- Li5Pd4Zn2Ga7 (C2/m): a learned potential, at 300 K with vibrations, on a structure that the potential relaxed and DFT didn't volume at 300 K from a machine-learned potential including vibrational effects 14.31 Å^3/atom